Simulation summary

According to r2SCAN+rVV10, NpIn3Sc2Se6 in C2/m has a formation energy from the elements of -1.32 eV/atom.
At the r2SCAN+rVV10 level, Rb2FrI3 in P-3m1 shows a formation energy from the elements of -1.70 eV/atom.